- 4H-silicon carbide in P6$_{3}$mc, interstitial F atom neighboring an Al dopant on a Si site (F$_\text{i}$–Al$_\text{Si}$): hybrid DFT (HSE06) (remark: at or just beyond a band edge in HSE06) charge-state transition level (+/0) referenced to the VBM -0.06 eV, charge-state transition level (+/0) under the CBM 3.20 eV
- RhSbAs in P2$_{1}$/c, Si dopant on an As site (Si$_\text{As}$): r2SCAN with HSE06 band edges charge-state transition level (0/-) referenced to the VBM 0.01 eV, charge-state transition level (0/-) under the CBM 0.58 eV
- non-crystalline Ga–O (40 at.% Ga and 60 at.% O), interstitial Cu atom (Cu$_\text{i}$), mean value for the sites sampled: DFT (r2SCAN) (remark: the same calculation in HSE06 failed its lab check; a learned potential made the glass; only 1 of 6 sites gave a value) charge-state transition level (+/0) referenced to the VBM 3.53 eV, charge-state transition level (0/-) referenced to the VBM 2.06 eV
- C in Fd-3m, vacancy of C next to interstitial H: hybrid DFT (HSE06) charge-state transition level (+/0) referenced to the VBM 0.55 eV, charge-state transition level (+/0) under the CBM 4.75 eV, charge-state transition level (0/-) referenced to the VBM 2.36 eV, charge-state transition level (0/-) under the CBM 2.95 eV, charge-state transition level (-/2-) referenced to the VBM 4.44 eV, charge-state transition level (-/2-) under the CBM 0.87 eV
- ScGeSbO6 in P42nm, Sb on Ge's site: hybrid DFT (HSE06) (remark: further charges may be stable) charge-state transition level (+/0) referenced to the VBM 3.76 eV, charge-state transition level (+/0) under the CBM 0.03 eV
- polar orthorhombic zirconia, Zn dopant on a Zr site (Zn$_\text{Zr}$): r2SCAN with HSE06 band edges (remark: further charges may be stable) charge-state transition level (0/2-) referenced to the VBM 1.29 eV, charge-state transition level (0/2-) under the CBM 4.20 eV
- calcium magnesium silicide in Pnma, Li dopant on a Mg site (Li$_\text{Mg}$): r2SCAN with HSE06 band edges charge-state transition level (0/-) referenced to the VBM 0.01 eV, charge-state transition level (0/-) under the CBM 0.29 eV
- rutile tin dioxide, F dopant on an O site (F$_\text{O}$): r2SCAN with HSE06 band edges (remark: further charges may be stable) charge-state transition level (+/0) referenced to the VBM 2.82 eV, charge-state transition level (+/0) under the CBM 0.03 eV
- Cd3ZnSe4 in P-43m, Cd vacancy: r2SCAN+rVV10 with HSE06 band edges (remark: further charges may be stable) charge-state transition level (2+/0) referenced to the VBM 0.28 eV, charge-state transition level (2+/0) under the CBM 1.41 eV, charge-state transition level (-/2-) referenced to the VBM 0.93 eV, charge-state transition level (-/2-) under the CBM 0.77 eV
- silver(III) oxide in Fdd2, Co dopant on an Ag site (Co$_\text{Ag}$): r2SCAN with HSE06 band edges (remark: further charges may be stable) charge-state transition level (+/0) referenced to the VBM 0.98 eV, charge-state transition level (+/0) under the CBM 0.77 eV
- zinc oxysulfate in P2$_{1}$/m, F dopant on an O site (F$_\text{O}$), Wyckoff position 2e at (0.13, 0.25, 0.01): hybrid DFT (HSE06) charge-state transition level (+/-) referenced to the VBM 4.35 eV, charge-state transition level (+/-) under the CBM 1.27 eV
- kesterite-type ZnAg$_{2}$GeS$_{4}$, Ge monovacancy (V$_\text{Ge}$): hybrid DFT (HSE06) (remark: further charges may be stable) charge-state transition level (2+/0) referenced to the VBM 0.91 eV, charge-state transition level (2+/0) under the CBM 1.24 eV, charge-state transition level (0/2-) referenced to the VBM 1.66 eV, charge-state transition level (0/2-) under the CBM 0.50 eV
- ordered Hf$_{0.5}$Zr$_{0.5}$O$_{2}$ in Pc, Y dopant on a Hf site neighboring a La dopant on a Hf site (Y$_\text{Hf}$–La$_\text{Hf}$), modeled as an ordered alloy: hybrid DFT (HSE06) (remark: the host may rearrange around La_Hf–Y_Hf(+2); the host may rearrange around La_Hf–Y_Hf(+1)) charge-state transition level (2+/+) referenced to the VBM 0.47 eV, charge-state transition level (2+/+) under the CBM 5.11 eV
- ordered Mg$_{0.5}$Zn$_{0.5}$Te in I-42d, interstitial H atom (H$_\text{i}$): DD-RSH-CAM charge-state transition level (+/-) referenced to the VBM 1.50 eV, charge-state transition level (+/-) under the CBM 1.85 eV
- Zr$_{3}$O$_{3}$N$_{2}$ in Cmcm, O monovacancy (V$_\text{O}$), 8f (0, 0.04, 0.12): r2SCAN with HSE06 band edges (remark: further charges may be stable) charge-state transition level (2+/+) referenced to the VBM 2.25 eV, charge-state transition level (2+/+) under the CBM 1.83 eV, charge-state transition level (+/0) referenced to the VBM 2.91 eV, charge-state transition level (+/0) under the CBM 1.17 eV
- alpha-Si3N4 in P31c, As on N's site, site 6c at 0.0 0.69 0.04: hybrid DFT (HSE06) (remark: further charges may be stable) charge-state transition level (2-/4-) referenced to the VBM 5.74 eV, charge-state transition level (2-/4-) under the CBM 0.40 eV